Computed values

KMgPuBr6 in P-31c
functional: r²SCAN+U
Mg quadrupolar coupling constant C$_Q$ (absolute value): 0.428 MHz
maximum magnesium nuclear quadrupole resonance (NQR) frequency: 0.125 MHz
V$_{zz}$ at the Br nucleus: -11.0 ×10²¹ V/m²
EFG asymmetry parameter η at the Br site: 0.23
Br quadrupolar coupling constant C$_Q$ (absolute value): 81.9 MHz
maximum bromine nuclear quadrupole resonance (NQR) frequency: 41.3 MHz

LiVO$_2$(IO$_3$)$_2$ in P2$_1$/c
functional: DFT (r2SCAN)
V quadrupolar coupling constant C$_Q$ (absolute value): 5.96 MHz
maximum vanadium nuclear quadrupole resonance (NQR) frequency: 1.26 MHz

C$_4$H$_8$Br$_4$Si in P$\bar{4}$2$_1$c
functional: r²SCAN+rVV10
Br quadrupolar coupling constant C$_Q$ (absolute value): 554 MHz
maximum bromine nuclear quadrupole resonance (NQR) frequency: 277 MHz

SrPd$_4$Si$_4$ in P4$_2$/nmc
functional: DFT (r2SCAN)
Pd quadrupolar coupling constant C$_Q$ (absolute value): 20.3 MHz
maximum palladium nuclear quadrupole resonance (NQR) frequency: 5.74 MHz
V$_{zz}$ at the Si nucleus: -3.46 ×10²¹ V/m²
EFG asymmetry parameter η at the Si site: 0.52

K$_2$NaZnH$_5$ in I4/mcm
functional: DFT (r2SCAN)
Na quadrupolar coupling constant C$_Q$ (absolute value): 2.45 MHz
maximum sodium nuclear quadrupole resonance (NQR) frequency: 1.22 MHz
V$_{zz}$ at the Zn nucleus: -0.79 ×10²¹ V/m²
EFG asymmetry parameter η at the Zn site: 0.00
Zn quadrupolar coupling constant C$_Q$ (absolute value): 2.32 MHz
maximum zinc nuclear quadrupole resonance (NQR) frequency: 0.695 MHz

RbAl(NH$_2$)$_4$ in P4/n
functional: r²SCAN+rVV10
Al quadrupolar coupling constant C$_Q$ (absolute value): 2.74 MHz
maximum aluminum nuclear quadrupole resonance (NQR) frequency: 0.823 MHz
V$_{zz}$ at the N nucleus: -6.73 ×10²¹ V/m²
EFG asymmetry parameter η at the N site: 0.74
N quadrupolar coupling constant C$_Q$ (absolute value): 3.32 MHz
maximum nitrogen nuclear quadrupole resonance (NQR) frequency: 3.10 MHz

tetragonal Sr$_2$MgMoO$_6$
functional: DFT (r2SCAN)
Mg quadrupolar coupling constant C$_Q$ (absolute value): 0.454 MHz
maximum magnesium nuclear quadrupole resonance (NQR) frequency: 0.136 MHz
V$_{zz}$ at the Mo nucleus: 1.00 ×10²¹ V/m²
EFG asymmetry parameter η at the Mo site: 0.00
Mo quadrupolar coupling constant C$_Q$ (absolute value): 0.534 MHz
maximum molybdenum nuclear quadrupole resonance (NQR) frequency: 0.160 MHz

Co$_2$TiGe in P6$_3$/mmc
functional: DFT (r2SCAN)
Ti quadrupolar coupling constant C$_Q$ (absolute value): 8.28 MHz
maximum titanium nuclear quadrupole resonance (NQR) frequency: 1.77 MHz
V$_{zz}$ at the Ge nucleus: 10.8 ×10²¹ V/m²
EFG asymmetry parameter η at the Ge site: 0.17
Ge quadrupolar coupling constant C$_Q$ (absolute value): 51.0 MHz
maximum germanium nuclear quadrupole resonance (NQR) frequency: 8.48 MHz

Ag$_2$MgGeS$_4$ in I$\bar{4}$
functional: DFT (r2SCAN)
Ge quadrupolar coupling constant C$_Q$ (absolute value): 0.925 MHz
maximum germanium nuclear quadrupole resonance (NQR) frequency: 0.154 MHz
V$_{zz}$ at the S nucleus: 13.6 ×10²¹ V/m²
EFG asymmetry parameter η at the S site: 0.05
S quadrupolar coupling constant C$_Q$ (absolute value): 22.8 MHz
maximum sulfur nuclear quadrupole resonance (NQR) frequency: 11.4 MHz

orthorhombic perovskite LaTiO$_2$N in Imma
functional: DFT (r2SCAN)
Ti quadrupolar coupling constant C$_Q$ (absolute value): 31.6 MHz
maximum titanium nuclear quadrupole resonance (NQR) frequency: 6.76 MHz
V$_{zz}$ at the O nucleus: -1.53 ×10²¹ V/m²
EFG asymmetry parameter η at the O site: 0.42
O quadrupolar coupling constant C$_Q$ (absolute value): 0.948 MHz
maximum oxygen nuclear quadrupole resonance (NQR) frequency: 0.275 MHz

InCs₄AsCl₁₂ in #123
functional: r²SCAN+rVV10
In quadrupolar coupling constant C$_Q$ (absolute value): 39.6 MHz
maximum indium nuclear quadrupole resonance (NQR) frequency: 6.60 MHz
V$_{zz}$ at the As nucleus: -1.11 ×10²¹ V/m²
EFG asymmetry parameter η at the As site: 0.00
As quadrupolar coupling constant C$_Q$ (absolute value): 8.38 MHz
maximum arsenic nuclear quadrupole resonance (NQR) frequency: 4.19 MHz

Mg$_2$Pd$_5$GaSi$_2$ in P4/mbm
functional: DFT (r2SCAN)
Ga quadrupolar coupling constant C$_Q$ (absolute value): 3.94 MHz
maximum gallium nuclear quadrupole resonance (NQR) frequency: 1.97 MHz
V$_{zz}$ at the Si nucleus: -1.07 ×10²¹ V/m²
EFG asymmetry parameter η at the Si site: 0.07

CoGeTe in Pbca
functional: DFT (r2SCAN)
Ge quadrupolar coupling constant C$_Q$ (absolute value): 97.7 MHz
maximum germanium nuclear quadrupole resonance (NQR) frequency: 16.2 MHz
V$_{zz}$ at the Te nucleus: 8.74 ×10²¹ V/m²
EFG asymmetry parameter η at the Te site: 0.85

Ti2NbGa2 in P4/mbm
functional: DFT (r2SCAN)
Nb quadrupolar coupling constant C$_Q$ (absolute value): 35.6 MHz
maximum niobium nuclear quadrupole resonance (NQR) frequency: 5.94 MHz
V$_{zz}$ at the Ga nucleus: 4.96 ×10²¹ V/m²
EFG asymmetry parameter η at the Ga site: 0.95
Ga quadrupolar coupling constant C$_Q$ (absolute value): 20.5 MHz
maximum gallium nuclear quadrupole resonance (NQR) frequency: 11.7 MHz

Sr$_2$YAlCr$_2$O$_7$ in Ima2
functional: r²SCAN+U
Cr quadrupolar coupling constant C$_Q$ (absolute value): 14.4 MHz
maximum chromium nuclear quadrupole resonance (NQR) frequency: 7.24 MHz

SrMoO$_3$ in Ibam
functional: r²SCAN+U
Mo quadrupolar coupling constant C$_Q$ (absolute value): 4.27 MHz
maximum molybdenum nuclear quadrupole resonance (NQR) frequency: 1.24 MHz

ordered Sr$_{0.5}$Ca$_{0.5}$Pt$_4$B in P6/mmm
functional: DFT (r2SCAN)
Ca quadrupolar coupling constant C$_Q$ (absolute value): 2.19 MHz
maximum calcium nuclear quadrupole resonance (NQR) frequency: 0.469 MHz
EFG asymmetry parameter η at the B site: 0.00

double perovskite Bi$_2$NiMnO$_6$ in P2$_1$/c
functional: r²SCAN+U
Ni quadrupolar coupling constant C$_Q$ (absolute value): 3.16 MHz
maximum nickel nuclear quadrupole resonance (NQR) frequency: 1.61 MHz
V$_{zz}$ at the Mn nucleus: -0.49 ×10²¹ V/m²
EFG asymmetry parameter η at the Mn site: 0.92
Mn quadrupolar coupling constant C$_Q$ (absolute value): 3.88 MHz
maximum manganese nuclear quadrupole resonance (NQR) frequency: 1.04 MHz

LaNi$_9$Zn$_2$ in P4/mbm
functional: DFT (r2SCAN)
Zn quadrupolar coupling constant C$_Q$ (absolute value): 3.36 MHz
maximum zinc nuclear quadrupole resonance (NQR) frequency: 0.951 MHz

NaLi2TiBr6 in P1
functional: r²SCAN+U+rVV10
Ti quadrupolar coupling constant C$_Q$ (absolute value): 51.6 MHz
maximum titanium nuclear quadrupole resonance (NQR) frequency: 11.1 MHz

Mg$_2$HfFe$_9$ in R$\bar{3}$m
functional: DFT (r2SCAN)
Hf quadrupolar coupling constant C$_Q$ (absolute value): 1893 MHz
maximum hafnium nuclear quadrupole resonance (NQR) frequency: 406 MHz

Ra$_2$Sr$_2$Sb$_2$O in I4/mmm
functional: r²SCAN+rVV10
O quadrupolar coupling constant C$_Q$ (absolute value): 1.24 MHz
maximum oxygen nuclear quadrupole resonance (NQR) frequency: 0.373 MHz

Rb$_3$Sc$_3$ZrSe$_8$ in R$\bar{3}$m
functional: r²SCAN+rVV10
Sc quadrupolar coupling constant C$_Q$ (absolute value): 1.80 MHz
maximum scandium nuclear quadrupole resonance (NQR) frequency: 0.350 MHz
V$_{zz}$ at the Zr nucleus: 0.30 ×10²¹ V/m²
EFG asymmetry parameter η at the Zr site: 0.00
Zr quadrupolar coupling constant C$_Q$ (absolute value): 1.26 MHz
maximum zirconium nuclear quadrupole resonance (NQR) frequency: 0.377 MHz

Cs$_2$NaTlAs$_2$ in Ibam
functional: r²SCAN+rVV10
Na quadrupolar coupling constant C$_Q$ (absolute value): 2.02 MHz
maximum sodium nuclear quadrupole resonance (NQR) frequency: 1.02 MHz
V$_{zz}$ at the Tl nucleus: 3.19 ×10²¹ V/m²
EFG asymmetry parameter η at the Tl site: 0.74
V$_{zz}$ at the As nucleus: -18.8 ×10²¹ V/m²
EFG asymmetry parameter η at the As site: 0.00